Simulation summary

Task: estimate the HSE06 result for Nb on Hf's site in Ba3HfF10 (space group Cmcm).
Answer: (+/0) donor level above the valence band 4.76 eV, (+/0) donor level below the conduction band 4.19 eV, (0/-) acceptor level above the valence band 7.24 eV and (0/-) acceptor level below the conduction band 1.71 eV

Q: What does r2SCAN give for NbNiRh (space group Amm2)?
A: The Nb 4d PDOS at E_F (states/eV/Nb atom) is 0.60, the Ni 3d PDOS at E_F (states/eV/Ni atom) is 0.41 and the Rh 4d PDOS at E_F (states/eV/Rh atom) is 0.38.